First-principles data

r2SCAN predicts that cubic Al31 Os1 (Pm-3m, no. 221) has a magnetic moment of 0.00 μB/formula unit.
r2SCAN predicts that GdB3O6 (R-3c) has a net moment per formula unit of 0.00 μB.
r2SCAN predicts that tetragonal Pt2 Y3 (P4/mbm, no. 127) has a total moment μ_tot of 0.00 μB per formula unit.
r2SCAN gives triclinic B6 Be13 C2 Si3 (P1, no. 1) a total magnetic moment of 0.00 μB/formula unit.
r²SCAN+rVV10 gives AcO (P3m1) a total magnetic moment per formula unit of 0.01 μB.
r²SCAN+D4 predicts that trigonal Se1 Te2 (P3m1, no. 156) has a magnetic moment per formula unit of 0.00 μB.
PBE gives orthorhombic B3 C2 Ce2 (Cmmm, no. 65) a total magnetic moment per formula unit of 0.00 Bohr magnetons.
r2SCAN predicts that monoclinic Fe1 Mn2 O7 S1 (Cm, no. 8) (remark: another spin order may be lower) has a magnetic moment per formula unit of 14.00 μB.
LAK predicts that beta-tungsten oxide (W10O29) has a total magnetic moment of 0.00 μB per formula unit.
r²SCAN+rVV10 gives triclinic Ir2 Mg1 O12 Si4 (P-1, no. 2) a total spin moment per formula unit of 0.00 μB.
r2SCAN gives NiZn15Si16P32 (P2) a total magnetic moment of 0.00 μB per formula unit.
r2SCAN predicts that orthorhombic Ga8 Pd3 Y3 (Immm, no. 71) has a magnetic moment of 0.00 μB per formula unit.
r²SCAN+rVV10 predicts that trigonal Ga2 Se4 V1 (P-3m1, no. 164) has a total spin moment of 0.00 μB/formula unit.
r2SCAN gives cubic Ce3 Sn1 (Pm-3m, no. 221) a magnetic moment per formula unit of 4.99 μB.
PBEsol predicts that η-Mo3Co3N (remark: the magnetic order is undecided) has a net moment of 1.8 μB/formula unit.
LDA predicts that orthorhombic Al3 Co5 Fe4 (Imm2, no. 44) (remark: another spin order may be lower) has a total spin moment per formula unit of 13.68 μB.
r2SCAN gives Ba3RuFe2O9 (P-3m1) a magnetic moment of 11.86 μB/formula unit.
r2SCAN predicts that rhombohedral Ag2 Ge1 O6 W1 (R-3, no. 148) has a total magnetic moment of 0.00 μB per formula unit.
r²SCAN0 gives KCaF3 (R3c) a magnetic moment of 0.00 μB per formula unit.
HSEsol gives orthorhombic GeS2 (germanium disulfide) (Fdd2, no. 43) a total spin moment per formula unit of 0.00 μB.
r²SCAN+rVV10 predicts that tetragonal Be1 Sb2 Si1 (I-42d, no. 122) has a net magnetic moment of 0.00 μB per formula unit.
r2SCAN gives trigonal B4 Cd2 Zr3 (P-3m1, no. 164) a magnetic moment per formula unit of 0.00 μB.
r2SCAN gives rhombohedral Sc3 Se5 Y2 (R-3m, no. 166) a total spin moment per formula unit of 0.00 μB.
r²SCAN+U+rVV10 predicts that rhombohedral Cl12 Cs2 Mn3 Y1 (R-3m, no. 166) has a total spin moment per formula unit of 14.00 μB.